Computed values

zinc-blende BeS (F-43m) by r²SCAN => average electron effective mass 0.37 m0
Cu2HgSnS4 (I-42m), Cu on Hg's site, in the growth that favours it most by r²SCAN with HSE06 band edges => energy of defect formation with the Fermi level at the gap centre 0.37 eV
SrFe2PAs (I4mm) by PET-OMAD-S (machine-learned potential) => bulk modulus K 80 GPa
In2Te2S (I4_1md), holes by HSE06+SOC => maximum PF/τ at 300 K with a Seebeck coefficient of at least 100 μV/K in magnitude 18 ×10¹⁰ W/(m K² s)